We ran DFT (r2SCAN) on CdRh4Gd (F-43m, #216) and found that its nearest neighbours (Rh–Rh) is 2.61 Å, its nearest neighbours (Gd–Rh) is 3.08 Å and its nearest neighbours (Rh–Cd) is 3.08 Å.
When C40 TaGe2 is calculated with r²SCAN, for the best-conducting or the mean polarisation (remark: above a zero of ε1 at 0.77 eV that is too damped to count), the energy of the lowest plasmon for the best-conducting or the mean polarisation is 19.67 eV.
When Ir4CuPd3 (Fmm2) is calculated with PET-OMat-S (machine-learned potential), the formation energy is 0.09 eV/atom.
We ran hybrid DFT (HSE06) on CuZrHf2 (P4/mmm, #123) and found that its density of states within about 0.2 eV of the Fermi level is 0.576 states/eV per atom and its mean Fermi velocity is 3.316 10⁵ m/s.
When NiAg4Te4 (Pca2_1, #29) is calculated with r²SCAN+rVV10, the net magnetic moment is 0.00 μB/atom.
We ran DFT (r2SCAN) on ScCu2F8 (C2/m, #12) and found that its bulk modulus is 80 GPa.
When Zn2HgBeSe4 (R3m, #160) is calculated with DFT-PBEsol, the hole mass (harmonic mean over directions) is 0.182 m_e.
When Sr6Mn3RuO14 (Amm2) is calculated with r²SCAN+U, the density is 5.60 g/cm³.
When SnLiAs (R-3m, #166) is calculated with r²SCAN+rVV10, the volume is 21.9 Å³/atom.
When ZnN6 (C2, #5) is calculated with DFT (r2SCAN), the elastic constant (C11) is 38.5 GPa, the elastic constant (C12) is 18.4 GPa, the elastic constant (C13) is 5.7 GPa, the elastic constant (C22) is 32.8 GPa, the elastic constant (C23) is 11.8 GPa and the elastic constant (C33) is 41.3 GPa.
We ran DFT (r2SCAN) on AuPdSr (C2/m, #12) and found that its states at Fermi level with spin-orbit coupling is 0.36 per eV per atom.
We ran r²SCAN with HSE06 band edges on the Sb/GaP(001) interface (remark: this method failed a lab check: a barrier's change between two contacts on one III–V crystal; this method failed a lab check: a barrier's change between two nitrides or other such compounds on Si or Ge) and found that its electron barrier is 1.35 eV and its hole barrier is 0.89 eV.
We ran HSE06+D3 on MnPo (F-43m, #216) and found that its volume is 33.3 Å³/atom.
When the (0001) face of InMg16Sr2 (R3m, #160) is calculated with DFT (r2SCAN), the surface energy is 0.76 J/m2.
When C49 ZrSi2 is calculated with DFT (r2SCAN), the resistivity at 300 K (a) is 15 μΩ cm, the resistivity at 300 K (b) is 35 μΩ cm and the resistivity at 300 K (c) is 12 μΩ cm. Experiment gives ZrSi2 (Cmcm) a resistivity of 35 μΩ cm.
We ran DFT (r2SCAN) on RhCo6Fe (Amm2, #38) and found that its field gradient Vzz (Fe) is 1.27 ×10²¹ V/m², its field gradient's asymmetry (Fe) is 0.02, its field gradient Vzz (Rh) is 0.84 ×10²¹ V/m² and its field gradient's asymmetry (Rh) is 0.04.